Calculated properties

- MgS [F-43m], O on S's site: r2SCAN with HSE06 band edges transition level above valence band (+1/0) 0.41 eV, transition level below conduction band (+1/0) 4.12 eV
- GaMnYO₅ [Pbam]: hybrid DFT (HSE06) sizes of the largest moments within atomic spheres (Mn) 2.62 μB
- PtHf₃N [Cmcm]: Boltzmann equation in r2SCAN (remark: without scattering by electrons; metallic, and in good metals electrons carry most of the heat; the lattice part leaves out scattering by electrons, so may be too high) ratio of the best direction's lattice thermal conductivity to the worst's at 300 K by the Boltzmann equation in r2SCAN 1.68, lattice thermal conductivity in its worst direction at 300 K by the Boltzmann equation in r2SCAN 4.16 W/(m K), mean lattice thermal conductivity at 300 K by the Boltzmann equation in r2SCAN 5.87 W/(m K), mean lattice thermal conductivity in r2SCAN at 300 K in grains of 20 nm 2.56 W/(m K)
- Mo₃Ta₄ [C2/m], +0.5% isotropic strain within the (001) plane: DFT (PBEsol) volume 17 Å³/atom
- Rh₃CaB₂ [P6/mmm], at a temperature of 300 K: DFT (r2SCAN) (remark: metallic, and in good metals electrons carry most of the heat; the lattice part leaves out scattering by electrons, so may be too high) electronic thermal conductivity by Wiedemann Franz at 300 K 78 W/(m K), lattice thermal conductivity (a) 11 W/(m K), lattice thermal conductivity (b) 11 W/(m K), lattice thermal conductivity (c) 30 W/(m K)
- Ni₇Y₃As₄ [C2/m]: DFT (r2SCAN) nearest neighbours (Ni–As) 2.37 Å, nearest neighbours (Y–Ni) 2.83 Å, nearest neighbours (Y–As) 2.85 Å
- La4IrO7 [C2/m]: DFT (r2SCAN) shear modulus 53 GPa, Young's modulus 139 GPa
- chalcopyrite InAgS₂: HSE06 + SOC undoped Seebeck coefficient with scattering by density of states (900 K) -825 μV/K
- As₂Se₃ [P3̄m1]: HSE06 + SOC undoped conductivity over relaxation time (a, 600 K) 0.0038 ×10¹⁸ per Ω m s, undoped conductivity over relaxation time (a, 900 K) 0.11 ×10¹⁸ per Ω m s, undoped conductivity over relaxation time (c, 600 K) 0.0013 ×10¹⁸ per Ω m s, undoped conductivity over relaxation time (c, 900 K) 0.040 ×10¹⁸ per Ω m s
- ZnGa₂O₄(100)/Cu₂ZnSiTe₄(001) stack: r2SCAN+rVV10 shortest distance across 1.89 Å, interface dipole 1.13 eV
- Fr₂GeCl₄ [I4/mmm]: HISS lowest optical phonon at the zone centre (negative if imaginary) -161.2 cm⁻¹
- NbHf₅N₆ [R32]: DFT (PBEsol) density of states within about 0.4 eV of the Fermi level 0.277 states/eV per atom
- La7SiBi2N2 [I4/mmm]: r2SCAN+rVV10 electrons per atom (filled shells, La 5d) 1.9, band centre from the Fermi level (filled shells, La 5d) -2.16 eV, electrons per atom (filled shells, La 4f) 0.2, band centre from the Fermi level (filled shells, La 4f) -2.02 eV, electrons per atom (filled shells, Si 3p) 2.9, band centre from the Fermi level (filled shells, Si 3p) -1.92 eV
- ScSeS [C2/m]: DFT (r2SCAN) electron mass (at 20° from the normal to the ab plane) 0.34 m_e, electron mass (along b) 0.66 m_e, electron mass (at 20° from a) 1.1 m_e
- Sn₆Co₄Ca [I4̄2m], (001)-oriented surface, 4.6 Å thin film: PBEsol+DMFT largest lasting moment of a d shell in the paramagnet 0.482 μB, largest instantaneous moment of a d shell 1.431 μB, mass enhancement of the quasiparticles 1.777
- Au₂Y₇Te₂ [Imm2], (100)-oriented surface, Au2Y7Te2-terminated, with Au2Y7Te2 beneath: DFT (r2SCAN) outer atoms move out from slab middle (Au) -0.20 Å